Simulation summary

BLYP gives AgBi2SbTe4 in I4/mmm (remark: doubtful: it includes the strain energy of another functional's geometry) a mixing energy relative to AgSb3Te4 and AgBi3Te4 in the I4/mmm structure of 4.162 meV/atom.